First-principles data

CuNiF₅ (copper nickel fluoride) [C2, No. 5] by r2SCAN+U → calculated band gap 0.79 eV
Nb₅ReRu₄ intermetallic [R3̄m, No. 166] by DFT (PBE) → calculated band gap 0.00 eV
ferruccite (sodium fluoroborate), (001)-plane biaxial strain: +2% by HSE06@PBE → calculated band gap 9.99 eV
Pb₅O₃(CO₃)₂ [P2₁/c, No. 14] by r2SCAN+rVV10 → calculated band gap 3.35 eV